Sc6S2OSe6 [Imm2]; SevenNet-0 (machine-learned potential); polycrystalline shear modulus in the Voigt-Reuss-Hill approximation 8.31 GPa; Young's modulus (Voigt–Reuss–Hill average) 20.94 GPa; Poisson's ratio from the Hill-averaged bulk and shear moduli 0.259; isotropic aggregate V_P 3.018 km/s; S-wave velocity of the polycrystalline material 1.720 km/s; Θ_D (elastic) 178.4 K